DFT results

Si₅C₃ (No. 160); PET-OMAD-S (machine-learned potential); lowest ω_opt(Γ) (< 0 if imaginary) 104.7 cm⁻¹
Pd₂InGa (No. 123); DFT (PBEsol); lowest ω_opt(Γ) (< 0 if imaginary) 78.74 cm⁻¹
B₄P₂AsSb (No. 38); GFN1-xTB (tight binding); lowest ω_opt(Γ) (< 0 if imaginary) 94.53 cm⁻¹
Li3PSSe3 (Cm); DFT (PBEsol); lowest ω_opt(Γ) (< 0 if imaginary) 51.60 cm⁻¹
Mn₂Al (No. 140); DFT (PBEsol) (remark: not the ground state; doubtful); lowest ω_opt(Γ) (< 0 if imaginary) 140.5 cm⁻¹
NbRuCo₂ (No. 123), strained +3% in shear between [001] and [110]; PET-MAD-S 1.6 (machine-learned potential); lowest ω_opt(Γ) (< 0 if imaginary) 145.0 cm⁻¹
wolframite-type ScTaO₄ (No. 13), +0.75% biaxial strain parallel to (010); r2SCAN meta-GGA; lowest ω_opt(Γ) (< 0 if imaginary) 114.1 cm⁻¹
BaAgSn₃ (No. 107); HSE06 hybrid DFT; lowest ω_opt(Γ) (< 0 if imaginary) 53.67 cm⁻¹
Ga3AlP2Sb2 (Cmm2), +3% uniaxial strain along [001]; SevenNet-0 (machine-learned potential); lowest ω_opt(Γ) (< 0 if imaginary) 61.77 cm⁻¹
Sc₂PBi (No. 194); DFT-LDA; lowest ω_opt(Γ) (< 0 if imaginary) 55.65 cm⁻¹
Au₅Ag (No. 65), +1% axial strain in the [010] direction; r2SCAN meta-GGA; lowest ω_opt(Γ) (< 0 if imaginary) 56.68 cm⁻¹
LiIrTe₂ (No. 194); DFT (PBEsol); lowest ω_opt(Γ) (< 0 if imaginary) -43.54 cm⁻¹
RhPSe (P213); PET-MAD-S 1.6 (machine-learned potential); lowest ω_opt(Γ) (< 0 if imaginary) 135.1 cm⁻¹; Tr(κL)/3 at room temperature 36.56 W m-1 K-1; average κL at room temperature (isotopically pure) 38.34 W m-1 K-1
Sc₂NiP (No. 38); r2SCAN meta-GGA; lowest ω_opt(Γ) (< 0 if imaginary) 162.8 cm⁻¹
Tl2SiCl6 (Fm-3m); N12; lowest ω_opt(Γ) (< 0 if imaginary) -87.20 cm⁻¹; mean electronic dielectric constant ε∞ 3.490; static refractive index n(0) averaged over directions 1.868; birefringence Δn (ne − no) 0.000
Sc₂Co₃Ga (No. 166), -1% axial strain in the [11̄00] direction; HSE06 hybrid DFT; lowest ω_opt(Γ) (< 0 if imaginary) 91.67 cm⁻¹
In₂Ga₂Sb₃As (No. 6); PET-MAD-S 1.6 (machine-learned potential); lowest ω_opt(Γ) (< 0 if imaginary) 37.67 cm⁻¹
1T-PdSe₂ (No. 164), strained +2.25% in shear between [0001] and [11̄00]; PET-OMat-S (machine-learned potential); lowest ω_opt(Γ) (< 0 if imaginary) 117.3 cm⁻¹
Re4S4Te3Se (R3m); r2SCAN meta-GGA; lowest ω_opt(Γ) (< 0 if imaginary) 93.28 cm⁻¹
Sc₂H₂ClBr₃ (No. 156); PET-MAD-S 1.6+D3(BJ) (machine-learned potential); lowest ω_opt(Γ) (< 0 if imaginary) 23.65 cm⁻¹
PbZn3TeSe3 (Pm); HSE06 hybrid DFT; lowest ω_opt(Γ) (< 0 if imaginary) 37.51 cm⁻¹
BaNiGe (No. 129); MACE-MPA-0 (machine-learned potential); lowest ω_opt(Γ) (< 0 if imaginary) 34.96 cm⁻¹
Y₂PdTe (No. 166); r2SCAN meta-GGA; lowest ω_opt(Γ) (< 0 if imaginary) 97.30 cm⁻¹; ab-plane electron-phonon resistivity at room temperature 81.55 micro-ohm cm; ρph(300 K) along c 75.41 micro-ohm cm; λe-ph 0.612; electron mean free path (EMFP) at room temperature 3.867 nm
TaPt5 (Cmmm), at 8 GPa; EAM (force field); lowest ω_opt(Γ) (< 0 if imaginary) 90.91 cm⁻¹